Calculated properties

Ga2TiF8 in C2/m by r2SCAN+U → hole Frohlich coupling 4.96, hole polaron binding 302 meV, mean longitudinal polar phonon 57 meV